Within r2SCAN, TiAl₂CaO₆ [R-3, No. 148] is found to have a volume of the unit cell (hexagonal axes) of 352.3 Å³ and a number of formula units Z of 3.
Within r2SCAN, Au₂MgY [Fm-3m, No. 225] is found to have a unit cell volume of 328.2 Å³, a number of formula units Z of 4 and a volume per atom of 20.51 Å³.
Within AM05, PdGe [R-3m] is found to have a volume of the unit cell (hexagonal axes) of 204.9 Å³ and a number of formula units Z of 6.
AlGaO₃ [Cm, No. 8] was studied in PBEsol, where its unit cell volume equals 200.0 Å³ and its number of atoms in the cell equals 20.
Within PBEsol, Ti₂HfC₃ [P-3m1, No. 164] is found to have a volume of the conventional unit cell of 64.12 Å³, a number of formula units Z of 1 and a volume per atom of 10.69 Å³.
Within PBEsol, δ-titanium hydride is found to have a volume of the conventional unit cell of 83.79 Å³, a number of atoms in the cell of 12 and a volume per atom of 6.983 Å³.
Within BLYP, AuZr₂Hf [P4/mmm, No. 123] is found to have a volume of the unit cell of 89.32 Å³ and a number of atoms in the cell of 4.
quartz-type germanium dioxide was studied in r2SCAN, where its unit-cell volume (Z = 3) equals 122.3 Å³ and its volume per atom equals 13.59 Å³.
Within r²SCAN+rVV10, Cr₃Mn₃Ge₂ [R32, No. 155] is found to have a cell volume V (hexagonal axes, Z = 3) of 272.7 Å³.
Y4PdNi [C2/c] was studied in r2SCAN, where its volume of the conventional unit cell equals 613.5 Å³ and its number of formula units Z equals 4.
pyrochlore Lu2Ge2O7 [Fd-3m] was studied in PBEsol, where its volume of the unit cell (88 atoms) equals 949.3 Å³ and its volume per atom equals 10.79 Å³.
Within r²SCAN+rVV10, Bi₂Pt₅MgCs [P4/mmm, No. 123] is found to have a volume of the conventional unit cell (Z = 1) of 205.7 Å³.
Cu3AsS2Se2 [Fmm2] was studied in SOGGA, where its conventional cell volume (Z = 4) equals 611.5 Å³.
B27-titanium monoboride was studied in revPBE+D3, where its volume of the unit cell equals 80.80 Å³ and its number of formula units Z equals 4.
Nb4VMn5 [P4/mmm] was studied in r²SCAN+rVV10, where its conventional cell volume equals 136.1 Å³, its number of formula units Z equals 1 and its volume per atom equals 13.61 Å³.
C₁₂H₁₀Cl₂HgN₂O₄ [P-1, No. 2] was studied in rVV10, where its volume of the conventional unit cell equals 344.2 Å³, its number of atoms in the cell equals 31 and its volume per atom equals 11.10 Å³.